At the r2SCAN level, Cu₁₅Ga (P4/mmm) shows an unscreened free-carrier plasma energy ħω_p of 7.95 eV, a minimum principal-axis bare plasma energy ħω_p,min of 7.78 eV, a lowest plasmon frequency of 10.62 eV, a localised surface plasmon Q factor (−ε1/ε2) for 633 nm light of 1.7, an opaque-surface solar absorptance α_sol of 19 % and a visible transmittance T_vis at a film thickness of 10 nm of 40 %.
According to r2SCAN, 6H-CaAlSi has an unscreened free-carrier plasma energy ħω_p of 3.60 eV, a minimum principal-axis bare plasma energy ħω_p,min of 2.25 eV, a lowest plasmon frequency of 13.84 eV, an opaque-surface solar absorptance α_sol of 56 %, a visible transmittance T_vis at a film thickness of 10 nm of 41 % and a hyperbolic window width of 0.00 eV.
At the r2SCAN level, Y₄ZnGa₃ (P4/mmm) shows an unscreened free-carrier plasma energy ħω_p of 3.48 eV, a minimum principal-axis bare plasma energy ħω_p,min of 3.42 eV, a lowest plasmon frequency of 13.53 eV, a localised surface plasmon Q factor (−ε1/ε2) for 633 nm light of 0.03, an opaque-surface solar absorptance α_sol of 42 % and a visible transmittance T_vis at a film thickness of 10 nm of 17 %.
According to r2SCAN, CrCoRh₂ (Pmmm) has an unscreened free-carrier plasma energy ħω_p of 4.64 eV, a minimum principal-axis bare plasma energy ħω_p,min of 4.46 eV, a lowest plasmon frequency of 9.93 eV, a localised surface plasmon Q factor (−ε1/ε2) for 633 nm light of 0.38, an opaque-surface solar absorptance α_sol of 30 % and a visible transmittance T_vis at a film thickness of 10 nm of 15 %.
According to r2SCAN, Sc₂PdCuIn₄ (Amm2) has an unscreened free-carrier plasma energy ħω_p of 3.39 eV, a minimum principal-axis bare plasma energy ħω_p,min of 3.16 eV, a lowest plasmon frequency of 12.46 eV, a localised surface plasmon Q factor (−ε1/ε2) for 633 nm light of 0.04, an opaque-surface solar absorptance α_sol of 44 % and a visible transmittance T_vis at a film thickness of 10 nm of 25 %.
At the r2SCAN level, SrPd5P3 (Cmcm) shows an unscreened free-carrier plasma energy ħω_p of 2.33 eV, a minimum principal-axis bare plasma energy ħω_p,min of 1.69 eV, a lowest plasmon frequency of 15.63 eV, a localised surface plasmon Q factor (−ε1/ε2) for 633 nm light of 0.09, an opaque-surface solar absorptance α_sol of 45 % and a visible transmittance T_vis at a film thickness of 10 nm of 31 %.
At the r2SCAN+rVV10 level, Ba₂NiAs₃ (Fmmm) shows an unscreened free-carrier plasma energy ħω_p of 2.34 eV, a minimum principal-axis bare plasma energy ħω_p,min of 1.09 eV, a lowest plasmon frequency of 11.66 eV, an opaque-surface solar absorptance α_sol of 57 %, a visible transmittance T_vis at a film thickness of 10 nm of 36 % and a hyperbolic window width of 0.00 eV.
At the r2SCAN level, MnCoRuZn (F-43m) shows an unscreened free-carrier plasma energy ħω_p of 2.37 eV, a lowest plasmon frequency of 15.13 eV, a localised surface plasmon Q factor (−ε1/ε2) for 633 nm light of 0.01, an opaque-surface solar absorptance α_sol of 39 %, a visible transmittance T_vis at a film thickness of 10 nm of 16 % and a mean ε2 over 800–2500 nm (interband only, no Drude term) of 48.
At the r2SCAN level, Sr₂CuN (Cmcm) shows an unscreened free-carrier plasma energy ħω_p of 1.52 eV, a minimum principal-axis bare plasma energy ħω_p,min of 0.30 eV, a lowest plasmon frequency of 0.48 eV, a width of the transparency window above the plasmon of 0.20 eV, an opaque-surface solar absorptance α_sol of 57 % and a visible transmittance T_vis at a film thickness of 10 nm of 42 %.
According to r2SCAN, TiV3C2As2 (P3m1) has an unscreened free-carrier plasma energy ħω_p of 3.18 eV, a minimum principal-axis bare plasma energy ħω_p,min of 3.08 eV, a lowest plasmon frequency of 22.04 eV, a localised surface plasmon Q factor (−ε1/ε2) for 633 nm light of 0.07, an opaque-surface solar absorptance α_sol of 43 % and a visible transmittance T_vis at a film thickness of 10 nm of 27 %.
According to r2SCAN, Ta₃Pt₅ (P4/mmm) has an unscreened free-carrier plasma energy ħω_p of 3.33 eV, a minimum principal-axis bare plasma energy ħω_p,min of 2.70 eV, a lowest plasmon frequency of 15.17 eV, an opaque-surface solar absorptance α_sol of 51 %, a visible transmittance T_vis at a film thickness of 10 nm of 22 % and a hyperbolic window width of 0.00 eV.
At the r2SCAN level, MgPdGa₄ (Cmcm) shows an unscreened free-carrier plasma energy ħω_p of 5.71 eV, a minimum principal-axis bare plasma energy ħω_p,min of 4.87 eV, a lowest plasmon frequency of 14.14 eV, a localised surface plasmon Q factor (−ε1/ε2) for 633 nm light of 0.39, an opaque-surface solar absorptance α_sol of 26 % and a visible transmittance T_vis at a film thickness of 10 nm of 12 %.